Simulation summary

Compound  Space group  System  Functional  Result
CuF₃ (copper trifluoride)  C2/m  -  PBEsol+DMFT  largest lasting moment of a d shell in the paramagnet 1.797 μB; largest instantaneous moment of a d shell 1.844 μB
Lu₂Ru₃Pt  R-3m  -  PBEsol+DMFT  largest lasting moment of a d shell in the paramagnet 0.151 μB; largest instantaneous moment of a d shell 1.555 μB; mass enhancement of the quasiparticles 1.199
2H-barium nickel trioxide  P6₃/mmc  Nb_Ni, 1 in 6  PBEsol+DMFT  largest lasting moment of a d shell in the paramagnet 0.619 μB; largest instantaneous moment of a d shell 1.277 μB
BaFe₂C₂  I4/mmm  -3% biaxial strain in the (001) plane  PBEsol+DMFT  largest lasting moment of a d shell in the paramagnet 0.271 μB; largest instantaneous moment of a d shell 1.702 μB; mass enhancement of the quasiparticles 1.321
CaTiO₃ (calcium titanium trioxide)  R-3  -  PBEsol+DMFT  largest lasting moment of a d shell in the paramagnet 0.029 μB; largest instantaneous moment of a d shell 1.164 μB
CoNiCu3Al5  P4mm  neutral Cu vacancy (site 1 of 3), 40-atom cell  PBEsol+DMFT  largest lasting moment of a d shell in the paramagnet 0.327 μB; largest instantaneous moment of a d shell 1.349 μB
Fe₂AgAl₃  P4/mmm  -  PBEsol+DMFT  largest lasting moment of a d shell in the paramagnet 0.422 μB; largest instantaneous moment of a d shell 1.669 μB; mass enhancement of the quasiparticles 1.534
CoPd₃  I4/mmm  -  PBEsol+DMFT  largest lasting moment of a d shell in the paramagnet 1.926 μB; largest instantaneous moment of a d shell 2.011 μB
BaNiGe₃  I4mm  on the lattice of BaPtGe3  PBEsol+DMFT  largest lasting moment of a d shell in the paramagnet 0.057 μB; largest instantaneous moment of a d shell 0.989 μB; mass enhancement of the quasiparticles 1.127
Mo₂RhS₂Se₄  P3m1  -  PBEsol+DMFT  largest lasting moment of a d shell in the paramagnet 0.118 μB; largest instantaneous moment of a d shell 1.774 μB; mass enhancement of the quasiparticles 1.115
Co₂In₃  P-3m1  -  PBEsol+DMFT  largest lasting moment of a d shell in the paramagnet 0.405 μB; largest instantaneous moment of a d shell 1.433 μB; mass enhancement of the quasiparticles 1.674
(010) Co₂Pt₂Cu surface  Imm2  3.6 Å film  PBEsol+DMFT  largest lasting moment of a d shell in the paramagnet 1.831 μB; largest instantaneous moment of a d shell 1.982 μB
HfTiVSe₆  Cm  -1.5% uniaxial strain along [010]  PBEsol+DMFT  largest lasting moment of a d shell in the paramagnet 1.123 μB; largest instantaneous moment of a d shell 2.035 μB; mass enhancement of the quasiparticles 1.831
Rh₄Ag₅  I4/mmm  -  PBEsol+DMFT  largest lasting moment of a d shell in the paramagnet 0.311 μB; largest instantaneous moment of a d shell 1.265 μB; mass enhancement of the quasiparticles 1.400
LiLa2RuO6  P21/c  -  PBEsol+DMFT  largest lasting moment of a d shell in the paramagnet 2.320 μB; largest instantaneous moment of a d shell 2.645 μB
ordered MoPtSe₂.₅Te₁.₅  P3m1  -  PBEsol+DMFT  largest lasting moment of a d shell in the paramagnet 1.391 μB; largest instantaneous moment of a d shell 2.268 μB; mass enhancement of the quasiparticles 1.997
VPd3  P63/mmc  -  PBEsol+DMFT  largest lasting moment of a d shell in the paramagnet 1.421 μB; largest instantaneous moment of a d shell 2.333 μB; mass enhancement of the quasiparticles 2.241
ScRhIn₅  P4/mmm  -  PBEsol+DMFT  largest lasting moment of a d shell in the paramagnet 0.041 μB; largest instantaneous moment of a d shell 1.113 μB; mass enhancement of the quasiparticles 1.019
OsNi₄  Immm  -  PBEsol+DMFT  largest lasting moment of a d shell in the paramagnet 0.193 μB; largest instantaneous moment of a d shell 1.050 μB; mass enhancement of the quasiparticles 1.600
Ga8N3P3Sb2  Cm  Fe substituting for Ga (site 3 of 8), 6.25% Fe  PBEsol+DMFT  largest lasting moment of a d shell in the paramagnet 2.894 μB; largest instantaneous moment of a d shell 3.004 μB
MoS₂Cl₃  P2₁/c  V_Cl⁰ (site 2 of 3), 24-atom cell  PBEsol+DMFT  largest lasting moment of a d shell in the paramagnet 0.987 μB; largest instantaneous moment of a d shell 1.844 μB
Y₂PdAu₃Ga₄  P-4m2  -  PBEsol+DMFT  largest lasting moment of a d shell in the paramagnet 0.016 μB; largest instantaneous moment of a d shell 0.726 μB; mass enhancement of the quasiparticles 1.003
CoPdAg₂In  P3m1  -  PBEsol+DMFT  largest lasting moment of a d shell in the paramagnet 1.882 μB; largest instantaneous moment of a d shell 1.964 μB
Nb₂CrRu  P4/mmm  -  PBEsol+DMFT  largest lasting moment of a d shell in the paramagnet 0.138 μB; largest instantaneous moment of a d shell 1.847 μB; mass enhancement of the quasiparticles 1.147